- Mo(S₁₋ₓSeₓ)₂ (x = 0.8855) (space group R3m, rhombohedral), substitutionally disordered alloy: HSE energy gap E_g from the VBM to the CB valley at k ≈ (0.33, 0.34, 0.5) 1.50 eV, energy gap E_g from the VBM to the CB valley at k ≈ (0.33, 0.33, 0) 1.51 eV
- Si(S₁₋ₓSeₓ)₂ (x = 0.889) (space group Ibam, orthorhombic), substitutionally disordered alloy: HSE energy gap E_g from the VBM to the CB valley at k ≈ (0, 1, 0.17) 2.80 eV
- GeₓMg₁₋ₓSe (x = 0.938) (space group Pnma, orthorhombic), substitutionally disordered alloy: HSE energy gap E_g from the VBM to the CB valley at k ≈ (0, 0.38, 0) 1.53 eV, energy gap E_g from the VBM to the CB valley at k ≈ (0, 0.31, 0.23) 1.63 eV
- Cu₂HgSnTe₃S (space group I4̄2m, tetragonal), substitutionally disordered alloy: HSE gap from the valence-band maximum to the conduction-band edge at zone-boundary k = (0.5, 0.5, 0) 0.59 eV
- MgₓZn₁₋ₓTe (x = 0.756) (space group F4̄3m, cubic), substitutionally disordered alloy: HSE band gap from the valence band maximum to the conduction band edge at X 3.40 eV
- CaₓSr₁₋ₓMoO₄ (x = 0.75) (space group I4₁/a, tetragonal), substitutionally disordered alloy: HSE energy gap E_g from the VBM to the CB valley at k ≈ (0.35, 0.54, 0) 5.31 eV